First-principles data

formula, method, remark, result
SiC (110) (F-43m) grown on C-type Ho2O3 (110), r²SCAN+rVV10, -, work of separation 2.02 J m-2; shortest nearest-neighbor distance across the interface 1.69 angstrom; dipole-induced potential shift at the interface 2.60 eV
TiN (001)/rock salt-structured TaC (110), r²SCAN+rVV10, -, work of separation 3.01 J m-2; work of adhesion (lesser of the work of separation and twice the metal surface energy) 3.01 J m-2; Young contact angle θY 46.6 °; interfacial distance 2.16 angstrom
R-3m Sb(0001) on R3m KBrO3(11-20), r²SCAN+rVV10, this method failed a lab check: work of separation, work of separation 0.23 J m-2
orthorhombic CuTe (001) grown on α-GaGeTe (0001), r²SCAN+rVV10, this method failed a lab check: work of separation, work of separation 0.240 J m-2
orthorhombic CaCl2 (100) grown on hexagonal WS2 (0001), r²SCAN+rVV10, -, work of separation 0.14 J m-2; shortest nearest-neighbor distance across the interface 3.32 angstrom; dipole-induced potential shift at the interface 0.58 eV
"zinc-blende BeTe (100) grown on zinc-blende ZnTe (100), lattice match 2", r²SCAN+rVV10, -, work of separation 0.793 J m-2; shortest nearest-neighbor distance across the interface 2.38 angstrom; dipole-induced potential shift at the interface 0.225 eV
Cu (111)/B-ended aluminium diboride-structured HfB2 (0001), r²SCAN+rVV10, -, work of separation 4.09 J m-2; work of adhesion (lesser of the work of separation and twice the metal surface energy) 3.71 J m-2; Young contact angle θY 0 °; interfacial distance 1.80 angstrom
I4122 CdAs2(110) on P4/ncc Sr3SiO5(110), r²SCAN+rVV10, -, work of separation 0.995 J m-2; shortest nearest-neighbor distance across the interface 2.03 angstrom; dipole-induced potential shift at the interface 1.99 eV
Ni (001)/thortveitite-structured Sc2Si2O7 (110), r²SCAN+rVV10, this method failed a lab check: a work of adhesion's change between two substrates, work of separation 1.26 J m-2; work of adhesion (lesser of the work of separation and twice the metal surface energy) 1.26 J m-2; Young contact angle θY 125 °
"Pnma PrScO3(001) on Fd-3m Si(100), fit 3", r²SCAN+rVV10, -, work of separation 1.44 J m-2; shortest nearest-neighbor distance across the interface 1.73 angstrom; dipole-induced potential shift at the interface -2.29 eV
NaCl-type LaBi (100) grown on rhombohedral CdCl2 (0001), r²SCAN+rVV10, this method failed a lab check: work of separation, work of separation 0.259 J m-2
orthorhombic InS (010) grown on cubic AlAs (110), r²SCAN+rVV10, -, work of separation 1.28 J m-2; shortest nearest-neighbor distance across the interface 2.23 angstrom; dipole-induced potential shift at the interface 1.11 eV
P63mc CdSe(11-20) on I41/a CaWO4(001), r²SCAN+rVV10, -, work of separation 0.534 J m-2; shortest nearest-neighbor distance across the interface 2.41 angstrom; dipole-induced potential shift at the interface 0.413 eV
F-43m TiNiSn(110) on I-42d AgInSe2(110), r²SCAN+rVV10, -, work of separation 2.09 J m-2; shortest nearest-neighbor distance across the interface 2.32 angstrom; dipole-induced potential shift at the interface -0.47 eV
P-3m1 SrMg2As2(0001) on C2/m MnPS3(001), r²SCAN+rVV10, -, work of separation 0.283 J m-2; shortest nearest-neighbor distance across the interface 2.89 angstrom; dipole-induced potential shift at the interface 0.0135 eV
Pm-3m MgAu(110) on P63mc AlN(10-10), r²SCAN+rVV10, this method failed a lab check: work of separation, work of separation 1.57 J m-2
F-43m ZnTe(110) on Pnma SnSe(100), r²SCAN+rVV10, -, work of separation 0.250 J m-2; shortest nearest-neighbor distance across the interface 3.61 angstrom; dipole-induced potential shift at the interface 0.0181 eV
fcc Au (111) grown on hexagonal SrAg5 (0001), r²SCAN+rVV10, -, work of separation 2.34 J m-2; shortest nearest-neighbor distance across the interface 2.83 angstrom; contact potential difference Φ(Au) − Φ(SrAg5) 1.65 eV
cubic VN (100) grown on orthorhombic KAuO2 (010), r²SCAN+rVV10, this method failed a lab check: work of separation, work of separation 0.32 J m-2
bcc V (110) grown on orthorhombic LaYO3 (100), r²SCAN+rVV10, this method failed a lab check: work of separation, work of separation 2.36 J m-2
Os(0001) on HfO2(−111) (baddeleyite structure), r²SCAN+rVV10, this method failed a lab check: a work of adhesion's change between two substrates, work of separation 1.70 J m-2; work of adhesion (lesser of the work of separation and twice the metal surface energy) 1.70 J m-2; Young contact angle θY 122 °
tetragonal BiOBr (001) grown on defect chalcopyrite ZnIn2Se4 (100), r²SCAN+rVV10, -, work of separation 0.19 J m-2; shortest nearest-neighbor distance across the interface 3.57 angstrom; dipole-induced potential shift at the interface 0.33 eV
hexagonal La (0001) grown on hexagonal SrIn2P2 (0001), r²SCAN+rVV10, this method failed a lab check: work of separation, work of separation 2.35 J m-2
"orthorhombic Na2PtO2 (001) grown on monoclinic TiS3 (001), lattice match 2", r²SCAN+rVV10, -, work of separation 0.580 J m-2; shortest nearest-neighbor distance across the interface 2.91 angstrom; dipole-induced potential shift at the interface -2.20 eV